Computed values

GaNbO4 (C2/m) was studied in r²SCAN, where its Kurtz–Perry effective second-harmonic generation coefficient dKP equals 0.00 pm/V and its maximum SHG coefficient d for parallel pump and harmonic polarizations equals 0.00 pm/V.
Within r²SCAN+rVV10, RaInP (Pnma) is found to have an orbital-resolved DOS at EF for Ra 6d (eV⁻¹ per Ra atom) of 0.021, an orbital-resolved DOS at EF for In 5s (eV⁻¹ per In atom) of 0.018, an orbital-resolved DOS at EF for In 5p (eV⁻¹ per In atom) of 0.032 and an orbital-resolved DOS at EF for P 3p (eV⁻¹ per P atom) of 0.018.
Y2AlSiSe4 (P-3m1) was studied in HSE, where its ΔEf equals -1.47 eV atom⁻¹.
ZrPdCu (I4mm) was studied in r²SCAN, where its spectral position of the reflectivity minimum equals 480 nm and its reflectivity at the bottom of the spectral dip equals 39 %.